DFT results

According to DFT-r2SCAN, LuVHg [Fmm2, no. 42] has a net magnetic moment of 0.00 μB per formula unit.